Simulation summary

We ran PBE+D2 on ZnSiN2 (zinc silicon nitride) (space group R3m) and found that its cell volume V (hexagonal axes, 12 atoms) is 127.1 Å³.

When Be2Al (space group P63/mmc) is calculated with r²SCAN, the cell volume V (12 atoms) is 124.2 Å³.

We ran r²SCAN on AgFe3O6 (space group R3) and found that its cell volume V (hexagonal axes) is 310.8 Å³ and its number of atoms in the cell is 30.

When F6FeLiNi (space group Cm) is calculated with PBE, the cell volume V is 410.8 Å³, the number of atoms in the cell is 36 and the volume per atom is 11.41 Å³.

When Bi2InLi4Tl (space group P-3m1) is calculated with r²SCAN+rVV10, the cell volume V (16 atoms) is 356.6 Å³.

When CPbSiSn (space group Pmm2) is calculated with rev-vdW-DF2, the cell volume V is 90.70 Å³, the number of formula units Z is 1 and the volume per atom is 22.68 Å³.

When FeW3 (space group Cmmm) is calculated with PBEsol, the cell volume V is 116.5 Å³ and the number of formula units Z is 2.

We ran r²SCAN+rVV10 on Sr3InP3 (space group Pnma) and found that its cell volume V is 766.4 Å³ and its number of atoms in the cell is 28.

We ran PBEsol on ordered In0.25Ga0.75Ni (space group R-3m) and found that its cell volume V (hexagonal axes) is 305.8 Å³, its number of atoms in the cell is 24 and its volume per atom is 12.74 Å³.

We ran r²SCAN+U on GaMoO3 (space group R3c) and found that its cell volume V (hexagonal axes) is 329.4 Å³ and its number of atoms in the cell is 30.

When WNi3 (space group P63/mmc) is calculated with r²SCAN, the cell volume V (8 atoms) is 93.22 Å³.

When As2BIn (space group P-4m2) is calculated with LDA, the cell volume V (4 atoms) is 77.93 Å³ and the volume per atom is 19.48 Å³.